Simulation summary

r2SCAN gives niobium arsenide (space group P6₃/mmc) an absorptive part of the interband relative permittivity at 3 eV of 15 and an absorptive part of the interband relative permittivity at 5 eV of 12.
r2SCAN gives ScPt9Sb2 (space group P4/mmm) an absorptive part of the interband relative permittivity at 0.5 eV of 26, an absorptive part of the interband relative permittivity at 0.75 eV of 33, an absorptive part of the interband relative permittivity at 1 eV of 24, an absorptive part of the interband relative permittivity at 1.25 eV of 26, an absorptive part of the interband relative permittivity at 1.5 eV of 23 and an absorptive part of the interband relative permittivity at 2 eV of 29.
r2SCAN predicts that AgPd₃O₆ (space group Cmmm) has an absorptive part of the interband relative permittivity at 0.5 eV of 2.7, an absorptive part of the interband relative permittivity at 0.75 eV of 2.1, an absorptive part of the interband relative permittivity at 1 eV of 4.7, an absorptive part of the interband relative permittivity at 1.25 eV of 8.8, an absorptive part of the interband relative permittivity at 1.5 eV of 13 and an absorptive part of the interband relative permittivity at 2 eV of 14.
r2SCAN gives Ti5InSb2 (space group I4/mcm) an absorptive part of the interband relative permittivity at 0.5 eV of 52, an absorptive part of the interband relative permittivity at 0.75 eV of 48, an absorptive part of the interband relative permittivity at 1 eV of 34, an absorptive part of the interband relative permittivity at 1.25 eV of 29, an absorptive part of the interband relative permittivity at 1.5 eV of 22 and an absorptive part of the interband relative permittivity at 2 eV of 15.
r2SCAN gives YIrSi (space group P4/nmm) an absorptive part of the interband relative permittivity at 3 eV of 14 and an absorptive part of the interband relative permittivity at 5 eV of 8.5.
r2SCAN predicts that SrMg₂Si (space group P4/nmm) has an absorptive part of the interband relative permittivity at 0.5 eV of 7.9, an absorptive part of the interband relative permittivity at 0.75 eV of 15, an absorptive part of the interband relative permittivity at 1 eV of 13, an absorptive part of the interband relative permittivity at 1.25 eV of 15, an absorptive part of the interband relative permittivity at 1.5 eV of 13 and an absorptive part of the interband relative permittivity at 2 eV of 26.
r2SCAN predicts that ScNb₂Rh₉ (space group P4/mmm) has an absorptive part of the interband relative permittivity at 3 eV of 37 and an absorptive part of the interband relative permittivity at 5 eV of 8.6.
r2SCAN gives CaYAl₆ (space group Pmm2) an absorptive part of the interband relative permittivity at 0.5 eV of 81, an absorptive part of the interband relative permittivity at 0.75 eV of 39, an absorptive part of the interband relative permittivity at 1 eV of 36, an absorptive part of the interband relative permittivity at 1.25 eV of 36, an absorptive part of the interband relative permittivity at 1.5 eV of 35 and an absorptive part of the interband relative permittivity at 2 eV of 31.
r2SCAN predicts that Sc₆CuIn₂ (space group P-62m) has an absorptive part of the interband relative permittivity at 0.5 eV of 25, an absorptive part of the interband relative permittivity at 0.75 eV of 21, an absorptive part of the interband relative permittivity at 1 eV of 26, an absorptive part of the interband relative permittivity at 1.25 eV of 24, an absorptive part of the interband relative permittivity at 1.5 eV of 22 and an absorptive part of the interband relative permittivity at 2 eV of 14.
r2SCAN predicts that SrCuAu4In2 (space group R-3m) has an absorptive part of the interband relative permittivity at 3 eV of 8.5 and an absorptive part of the interband relative permittivity at 5 eV of 4.5.
r2SCAN predicts that ordered Ba₀.₅Sr₀.₅ (space group Cmmm) has an absorptive part of the interband relative permittivity at 0.5 eV of 45, an absorptive part of the interband relative permittivity at 0.75 eV of 28, an absorptive part of the interband relative permittivity at 1 eV of 20, an absorptive part of the interband relative permittivity at 1.25 eV of 15, an absorptive part of the interband relative permittivity at 1.5 eV of 12 and an absorptive part of the interband relative permittivity at 2 eV of 6.8.
r2SCAN gives SrLa₄Pt₄ (space group I4/m) an absorptive part of the interband relative permittivity at 0.5 eV of 51, an absorptive part of the interband relative permittivity at 0.75 eV of 30, an absorptive part of the interband relative permittivity at 1 eV of 24, an absorptive part of the interband relative permittivity at 1.25 eV of 28, an absorptive part of the interband relative permittivity at 1.5 eV of 28 and an absorptive part of the interband relative permittivity at 2 eV of 9.5.
r2SCAN gives La₃Au₂In₃ (space group P-62m) an absorptive part of the interband relative permittivity at 0.5 eV of 67, an absorptive part of the interband relative permittivity at 0.75 eV of 51, an absorptive part of the interband relative permittivity at 1 eV of 46, an absorptive part of the interband relative permittivity at 1.25 eV of 33, an absorptive part of the interband relative permittivity at 1.5 eV of 27 and an absorptive part of the interband relative permittivity at 2 eV of 17.
r2SCAN predicts that TaAl₄ (space group I4/m) has an absorptive part of the interband relative permittivity at 3 eV of 21 and an absorptive part of the interband relative permittivity at 5 eV of 13.
r2SCAN gives Y2PS (space group P4/mmm) an absorptive part of the interband relative permittivity at 3 eV of 4.5 and an absorptive part of the interband relative permittivity at 5 eV of 7.0.
r2SCAN gives Mo₂CrGe (space group P4₂/mmc) an absorptive part of the interband relative permittivity at 3 eV of 22 and an absorptive part of the interband relative permittivity at 5 eV of 12.